Simulation summary

Stillinger-Weber (force field) run on wurtzite zinc sulfide (P63mc, No. 186) finished: volume of the unit cell (Z = 2) = 79.00 Å³
r2SCAN+rVV10 run on monoclinic WRuO5 (C2/m, No. 12) finished: volume of the unit cell = 1584 Å³, number of formula units Z = 16